With PBEsol, we obtain for Ti2TaHf3N6 in C2/m a cell volume V of 254.2 Å³ and a number of formula units Z of 2.

Calculations on SbSCl in Pmc2_1 with r²SCAN+D4 yield a cell volume V (Z = 4) of 309.0 Å³.

Calculations on AgPt3Ru2 in P4/mmm with r2SCAN yield a cell volume V of 89.83 Å³, a number of atoms in the cell of 6 and a volume per atom of 14.97 Å³.

With PBEsol, we obtain for Sc2Sn2O7 in C2/m a cell volume V (22 atoms) of 315.4 Å³ and a volume per atom of 14.34 Å³.

With r2SCAN, we obtain for OsScHo in P-62m a cell volume V of 189.9 Å³ and a number of formula units Z of 3.

Calculations on FeNi4Co3 in P2/m with PBE yield a cell volume V (Z = 1) of 87.91 Å³ and a volume per atom of 10.99 Å³.

With MACE-MPA-0 (machine-learned potential), we obtain for AlIn2B3N6 in Cm a cell volume V (Z = 2) of 268.2 Å³.

With SG4, we obtain for V2BiScO8 in I-4m2 a cell volume V of 311.3 Å³ and a number of atoms in the cell of 24.

With PBEsol, we obtain for Au4Co4YLaAs4 in Pm a cell volume V of 234.3 Å³ and a number of formula units Z of 1.

With r2SCAN, we obtain for AlNb2Sc2C2Br in P6_3/mmc a cell volume V (Z = 2) of 248.0 Å³.

With r2SCAN, we obtain for Al2PtNi4Ti in I4/mmm a cell volume V of 195.2 Å³ and a number of formula units Z of 2.

With r2SCAN, we obtain for Au7P10I in P-31m a cell volume V of 375.5 Å³ and a number of atoms in the cell of 18.

With HISS, we obtain for BaCo2Sb2 in I4/mmm (remark: doubtful: it relaxed to a cell whose proportions differ from the given one's by over 8%) a cell volume V of 247.3 Å³ and a number of formula units Z of 2.

With SevenNet-l3i5+D3(BJ) (machine-learned potential), we obtain for TeP2O6F2 in P-3 a cell volume V (Z = 1) of 158.1 Å³.

With r2SCAN, we obtain for GeIr2O6 in P4_2/mnm a cell volume V of 184.5 Å³ and a number of atoms in the cell of 18.

With HSE06, we obtain for La2SnTe in R-3m a cell volume V (hexagonal axes) of 421.8 Å³ and a number of atoms in the cell of 12.